First-principles data

HSE06 gives Mg3Te2I2 (P-3m1) a computed band-gap energy of 2.43 eV.
r2SCAN predicts that delta′-Ti2N has a shear modulus G of 114.7 GPa and an elastic modulus of 287 GPa.